compound	space group	functional	cell volume V [Å³]	number of formula units Z
Au2CdSnS4	Pmn21	PBEsol	377.3	2